First-principles data

With r2SCAN+rVV10, we obtain for Cr₅B₃(001) [I4/mcm] on top of Bi₂OS₂(001) [P4/nmm] (remark: this method failed a lab check: work of separation) a work of separation per unit area of 3.40 J m-2. With r2SCAN+rVV10, we obtain for Pd₇Se₄(110) [P2₁2₁2] on top of Ba₂CaWO₆(101) [I4/m] (remark: this method failed a lab check: work of separation) a work of separation per unit area of 0.92 J m-2. With r2SCAN+rVV10, we obtain for Nb₃B₄(001) [Immm] on top of AlSb(110) [F4̄3m] (remark: this method failed a lab check: work of separation) a work of separation per unit area of 2.83 J m-2. Calculations on Li₂Se(111) [Fm3̄m] on top of RbTbSe₂(0001) [R3̄m] with r2SCAN+rVV10 yield a work of separation per unit area of 0.319 J m-2, a closest atomic contact across the interface of 2.82 Å and an interface dipole potential step ΔV of 1.61 eV. With r2SCAN+rVV10, we obtain for Cu₂MgSiS₄(110) [Pmn2₁] on top of B₆P(0001) [R3̄m] a work of separation per unit area of 1.40 J m-2, a closest atomic contact across the interface of 1.87 Å and an interface dipole potential step ΔV of -1.62 eV. Calculations on YTaO₄(001) [P2/c] on top of CuBSe₂(101) [I4̄2d] with r2SCAN+rVV10 yield a work of separation per unit area of 0.81 J m-2, a closest atomic contact across the interface of 1.39 Å and an interface dipole potential step ΔV of -0.90 eV. With r2SCAN+rVV10, we obtain for Sb(0001) [R3̄m] on top of GeS(100) [Pnma] (remark: this method failed a lab check: work of separation) a work of separation per unit area of 0.345 J m-2. Calculations on I-42d CuAlS2(103) on C2/c Y2MoO6(110) with r2SCAN+rVV10 yield a work of separation per unit area of 1.15 J m-2, a closest atomic contact across the interface of 1.80 Å and an interface dipole potential step ΔV of 0.49 eV. With r2SCAN+rVV10, we obtain for Cr(110) deposited on bismite-structured Bi₂O₃(010) (remark: the interface didn't stay intact; this method failed its lab check) an interface separation energy of 1.56 J m-2, a work of adhesion (capped at twice the metal surface energy) of 1.56 J m-2 and an angle of contact of 120 °. With r2SCAN+rVV10, we obtain for P63/mmc La(0001) on I41/amd Zr9S2(001) a work of separation per unit area of 2.42 J m-2, a closest atomic contact across the interface of 2.94 Å and a contact potential Vc of -0.31 eV. With r2SCAN+rVV10, we obtain for Pt(111) [Fm3̄m] on top of ZnTe(111)A [F4̄3m], fit 4 (remark: this method failed a lab check: work of separation) a work of separation per unit area of 2.25 J m-2. Calculations on SrO(100) [Fm3̄m] on top of GdNbO₄(110) [C2/c] with r2SCAN+rVV10 yield a work of separation per unit area of 0.960 J m-2, a closest atomic contact across the interface of 2.25 Å and an interface dipole potential step ΔV of -0.582 eV. With r2SCAN+rVV10, we obtain for P-4m2 AlInAs2(001) [zincblende (100)] on F-43m GaAs(100), fit 2 a work of separation per unit area of 2.15 J m-2, a closest atomic contact across the interface of 2.44 Å and an interface dipole potential step ΔV of -0.388 eV. With r2SCAN+rVV10, we obtain for YSi₂(112̄0) [P6/mmm] on top of Al(110) [Fm3̄m] a work of separation per unit area of 1.33 J m-2, a closest atomic contact across the interface of 2.47 Å and a contact potential Vc of -0.468 eV. With r2SCAN+rVV10, we obtain for RbBr(100) [Fm3̄m] on top of Pb₃O₄(100) [Pbam] a work of separation per unit area of 0.32 J m-2, a closest atomic contact across the interface of 2.92 Å and an interface dipole potential step ΔV of -0.84 eV. With r2SCAN+rVV10, we obtain for F-43m DyNiSb(110) on Immm Sr2PdO3(001) a work of separation per unit area of 1.00 J m-2, a closest atomic contact across the interface of 2.01 Å and an interface dipole potential step ΔV of 1.54 eV. With r2SCAN+rVV10, we obtain for P63/mmc Li3P(0001) on R-3m RbTbSe2(0001) a work of separation per unit area of 0.434 J m-2, a closest atomic contact across the interface of 2.53 Å and an interface dipole potential step ΔV of 3.17 eV. Calculations on BaSnO₃(100) [Pm3̄m] on top of KZnF₃(100) [Pm3̄m] with r2SCAN+rVV10 yield a work of separation per unit area of 2.08 J m-2, a closest atomic contact across the interface of 1.97 Å and an interface dipole potential step ΔV of -1.95 eV. Calculations on MgWO₄(010) [P2/c] on top of TeO₂(101) [P4₁2₁2] with r2SCAN+rVV10 yield a work of separation per unit area of 0.660 J m-2, a closest atomic contact across the interface of 2.18 Å and an interface dipole potential step ΔV of 0.450 eV. Calculations on Rb₂S₅(001) [P2₁2₁2₁] on top of P(010) [Cmce] with r2SCAN+rVV10 yield a work of separation per unit area of 0.281 J m-2, a closest atomic contact across the interface of 3.24 Å and an interface dipole potential step ΔV of -0.326 eV. Calculations on Pd(111) deposited on fluorite-structured PbF₂(111) with r2SCAN+rVV10 (remark: this method failed a lab check: a work of adhesion's change between two substrates) yield an interface separation energy of 0.84 J m-2, a work of adhesion (capped at twice the metal surface energy) of 0.84 J m-2 and an angle of contact of 124 °. Calculations on Na(110) deposited on ZrO₂(1̄11) (baddeleyite type) with r2SCAN+rVV10 (remark: this method failed a lab check: a work of adhesion's change between two substrates) yield an interface separation energy of 0.560 J m-2, a work of adhesion (capped at twice the metal surface energy) of 0.526 J m-2 and an angle of contact of 0 °. With r2SCAN+rVV10, we obtain for Al3Sc(111) on ZnF2(110) (rutile structure) (remark: this method failed its lab check) an interface separation energy of 0.98 J m-2, a work of adhesion (capped at twice the metal surface energy) of 0.98 J m-2 and an angle of contact of 110 °. Calculations on Li(111) [Im3̄m] on top of La(0001) [P6₃/mmc] with r2SCAN+rVV10 yield a work of separation per unit area of 1.14 J m-2, a closest atomic contact across the interface of 3.20 Å and a contact potential Vc of -0.459 eV.